Calculated properties

compound	symmetry	method	result
Ruddlesden-Popper BaLa2Fe2O7	-	r2SCAN+U	energy above the hull (EAH) 0.0 meV atom⁻¹; ρ_calc 6.57 g/cm³
LiSrSeI	R-3m, no. 166	r2SCAN+rVV10	energy above the hull (EAH) 51 meV atom⁻¹; atomisation energy per atom 3.76 eV/atom; ρ_calc 4.06 g/cm³; spin-orbit-corrected formation energy per atom -1.818 eV/atom
K2UTiSe4	P2/m	r2SCAN+rVV10	energy above the hull (EAH) 14 meV atom⁻¹; atomisation energy per atom 4.47 eV/atom; ρ_calc 5.23 g/cm³; spin-orbit-corrected formation energy per atom -1.523 eV/atom
C16H12CuN8	C2/c, no. 15	r2SCAN+rVV10	energy above the hull (EAH) 270 meV atom⁻¹; atomisation energy per atom 5.14 eV/atom; ρ_calc 1.58 g/cm³
LuMnF7	P21/m, no. 11	r2SCAN+U	energy above the hull (EAH) 0.0 meV atom⁻¹; ρ_calc 5.06 g/cm³
LiZrIrPb	F-43m, no. 216	r2SCAN	energy above the hull (EAH) 42 meV atom⁻¹; atomisation energy per atom 4.91 eV/atom; ρ_calc 11.79 g/cm³; spin-orbit-corrected formation energy per atom -0.591 eV/atom
CaSbO2At	Cmcm	r2SCAN	energy above the hull (EAH) 0.0 meV atom⁻¹; ρ_calc 6.25 g/cm³; spin-orbit-corrected formation energy per atom -1.882 eV/atom
La3MgAlS7	P63, no. 173	r2SCAN	energy above the hull (EAH) 0.0 meV atom⁻¹; atomisation energy per atom 5.30 eV/atom; ρ_calc 4.13 g/cm³